Simulation summary

| Crystal | Symmetry | Functional | Remark | Result |
|---|---|---|---|---|
| GaB3N2P2 | Pmm2 | rVV10 | - | conventional cell volume 112.4 Å³; number of atoms in the cell 8 |
| MgSiSbAs | I212121 | r²SCAN | - | cell volume V (16 atoms) 426.1 Å³ |
| MgY2Sc | P4mm | PBEsol | - | conventional cell volume (Z = 1) 107.7 Å³ |
| KNaBi2Ti4O12 | Amm2 | PBEsol | doubtful: it relaxed to a cell whose proportions differ from the given one's by over 8% | volume of the conventional unit cell 498.2 Å³; number of formula units Z 2; volume per atom 12.45 Å³ |
| orthorhombic BaSi2 | Pnma | B3LYP | - | volume of the unit cell (24 atoms) 742.8 Å³ |
| InHOS | P21/m | MACE-MPA-0 (machine-learned potential) | - | cell volume 128.0 Å³; number of atoms in the cell 8 |
| Ta2O5 | Cmmm | SevenNet-0+D3(BJ) (machine-learned potential) | - | conventional cell volume 196.1 Å³; number of formula units Z 2 |
| β-Ti3Au | Pm-3n | MS2 | - | unit cell volume 130.2 Å³; number of formula units Z 2; volume per atom 16.27 Å³ |